Calculated properties

formula  symmetry  method  remark  result
URaS3  Pnma  r²SCAN+rVV10  -  magnetisation 0.16 T
WGdBaKO6  F-43m  r2SCAN meta-GGA  -  magnetisation 0.55 T
FeRbCsF6  I-4m2  r²SCAN+U  -  magnetisation 0.28 T
ZnAuPd14  Amm2  r2SCAN meta-GGA  -  magnetisation 0.20 T; spin polarisation at Fermi level -65 %
RhMn2V  P4/mmm  r2SCAN meta-GGA  -  magnetisation 0.90 T; spin polarisation at Fermi level 23 %
Au4Fe3  I4/mmm  r2SCAN meta-GGA  -  magnetisation 0.99 T; spin polarisation at Fermi level -56 %
Li2CoFeO4  R-3m  r²SCAN+U  the magnetic order is undecided  magnetisation 0.85 T; lead of parallel spins over the best other order 0.0 meV per magnetic atom
MgSc3C  Pm-3m  r2SCAN meta-GGA  -  magnetisation 0.12 T; spin polarisation at Fermi level -27 %